DFT results

Crystal; System; Theory; Remark; Lowest charge at which the defect is stable [e]
ferroelectric orthorhombic HfO₂; defect pair of a magnesium substitutional on hafnium and a tantalum substitutional on hafnium; HSE06; "some electrons of Mg_Hf–Ta_Hf(-7) may be the host's own; Mg_Hf–Ta_Hf(-7) may not be converged; shallow levels aren't counted"; -7
monoclinic ZrO₂; defect pair of a carbon substitutional on oxygen and the hydrogen interstitial; HSE06; shallow levels aren't counted; -3